Simulation summary

According to Boltzmann equation in r2SCAN, with Ga's mass set to 204, cubic ZrAuGa intermetallic (F-43m) (temperature: 300, mass of: Ga, mass: 204.0) has a directionally averaged κ_L at 300 K from the r2SCAN phonon BTE with one element's mass altered of 15.48 W/mK, a largest eigenvalue of κ_lat (r2SCAN, phonon BTE, T = 300 K, one element's mass altered) of 15.48 W/mK, a lowest directional κ_L at 300 K (r2SCAN, phonon BTE, mass of one element altered) of 15.48 W/mK, a ratio of maximum to minimum directional lattice thermal conductivity at 300 K from the Boltzmann transport equation with r2SCAN and an altered atomic mass for one element of 1.00, an isotopically pure average lattice thermal conductivity at 300 K (r2SCAN, BTE, one element's mass changed) of 16.03 W/mK and an average frequency-normalised phonon broadening at 300 K from Boltzmann transport in r2SCAN with a modified mass for one element of 0.49 %. According to Boltzmann equation in r2SCAN, with Ba's mass set to 28.1, BaRh2Si9 (C2/c) (temperature: 300, mass of: Ba, mass: 28.1) has a directionally averaged κ_L at 300 K from the r2SCAN phonon BTE with one element's mass altered of 7.44 W/mK, a largest eigenvalue of κ_lat (r2SCAN, phonon BTE, T = 300 K, one element's mass altered) of 9.28 W/mK, a lowest directional κ_L at 300 K (r2SCAN, phonon BTE, mass of one element altered) of 5.15 W/mK, a ratio of maximum to minimum directional lattice thermal conductivity at 300 K from the Boltzmann transport equation with r2SCAN and an altered atomic mass for one element of 1.80, an isotopically pure average lattice thermal conductivity at 300 K (r2SCAN, BTE, one element's mass changed) of 7.47 W/mK and an average frequency-normalised phonon broadening at 300 K from Boltzmann transport in r2SCAN with a modified mass for one element of 0.81 %. At the Boltzmann equation in r2SCAN+rVV10, with S's mass set to 79 level, tetragonal Mg₄Te₃S (P-4m2) (temperature: 300, grain: 20, mass of: S, mass: 79.0) shows a directionally averaged κ_L at 300 K from the r2SCAN phonon BTE with one element's mass altered of 8.77 W/mK, a largest eigenvalue of κ_lat (r2SCAN, phonon BTE, T = 300 K, one element's mass altered) of 9.63 W/mK, a lowest directional κ_L at 300 K (r2SCAN, phonon BTE, mass of one element altered) of 7.04 W/mK, a ratio of maximum to minimum directional lattice thermal conductivity at 300 K from the Boltzmann transport equation with r2SCAN and an altered atomic mass for one element of 1.37, an isotopically pure average lattice thermal conductivity at 300 K (r2SCAN, BTE, one element's mass changed) of 9.10 W/mK and an average frequency-normalised phonon broadening at 300 K from Boltzmann transport in r2SCAN with a modified mass for one element of 0.88 %.